Calculated properties

sodium thiophosphate (Na3PS4) [Pmn21, no. 31] by DFT (r2SCAN) => mean electron effective mass 1.25 electron masses
CrSnGeO6 [P42nm, no. 102] by r2SCAN+U => mean electron effective mass 6.50 electron masses
C14H24Si2 [C2/m, no. 12], under 2 GPa pressure by rVV10 (remark: doubtful) => mean electron effective mass 1.76 electron masses
Cs2CuAuCl6 [I4/mmm, no. 139] by r2SCAN+rVV10 => mean electron effective mass 0.33 electron masses